Simulation summary

Compound & Symmetry & Functional & Volume of the unit cell [Å³] & Number of formula units Z & Volume per atom [Å³] \\
\hline
CrVO2Br2 & Pmm2 & r2SCAN+U+rVV10 & 106.4 & 1 & 17.74 \\